formula  space group  theory  vibrational entropy (50 K) [J/(mol K)]  vibrational entropy (100 K) [J/(mol K)]  vibrational entropy (200 K) [J/(mol K)]  vibrational entropy (298 K) [J/(mol K)]  vibrational entropy (600 K) [J/(mol K)]  vibrational entropy (1000 K) [J/(mol K)]  measured
ZnCrIrO6  P42nm, No. 102  r²SCAN  7.2  31.5  96.3  155.7  288.9  397.8  -
SrAgBiSe3  P21/m, No. 11  r2SCAN+rVV10  48.6  120.0  212.4  270.0  373.8  450.0  -
BaGa2Te2S2  Cccm  r2SCAN+rVV10  46.9  111.3  206.5  270.2  388.5  476.7  -
Ca2N2F  C2/c, No. 15  r²SCAN  5.0  23.5  68.0  105.0  181.5  242.0  -
Na3Ca2TaO6  Fddd  r²SCAN  11  52  155  244  430  577  -
LaScS3  Pnma  r²SCAN  14.5  47.5  108.5  152.5  235.5  298.5  -
ZnGa2SeS3  P1, No. 1  r²SCAN  21.7  67.2  149.1  208.6  324.1  412.3  -
Ag6ZnF8  R-3, No. 148  r²SCAN  90  219  418  554  806  994  -
LaNiIO6  P312  r²SCAN  13.5  46.8  117.0  177.3  311.4  420.3  -
Cs2KRh(CN)6  P21/c, No. 14  r²SCAN  91  194  346  458  685  866  -
beta-VO(PO4)  -  r²SCAN  6.3  24.5  67.9  107.1  199.5  280.7  VO(PO4) (phase not stated): standard entropy 125.1 J/(mol K) (298 K)
VO2F  Cc, No. 9  r²SCAN  4.0  16.8  47.6  74.4  132.4  180.4  -
KCN7  P21/c, No. 14  r²SCAN  29.7  72.9  135.9  182.7  288.0  385.2  -
Th3Ge2  P4/mbm, No. 127  r²SCAN  33.5  90.5  167.0  214.5  300.5  364.0  -
BaCaCo2F8  P-1  r2SCAN+U  30  96  226  324  520  670  -
tau-MnAl  P4/mmm  r²SCAN  1.6  10.0  31.2  48.0  80.6  105.6  -